Computed values

TiHf2GeO8 (space group C222) by SCAN+rVV10 => volume of the unit cell 294.4 Å³, number of atoms in the cell 24